{"formula": "Cs2VF4", "sg": "I4/mmm, no. 139", "case": "at 300 K", "xc": "r2SCAN+U", "median velocity of phonons carrying heat along the worst-conducting direction [km/s]": 1.4, "median lifetime of heat-carrying phonons along the direction of lowest thermal conductivity [ps]": 29}